DFT results

Formula, Symmetry, Functional, Formation enthalpy [eV/atom]
BaCuO2, P3121, r2SCAN+U, -1.8
MgMnTe2, "I-42d, no. 122", r2SCAN, -0.8
La2Cr2B3, "R-3m, no. 166", r2SCAN, -0.2
Ba6IrO2, "C2/c, no. 15", r2SCAN, -1.3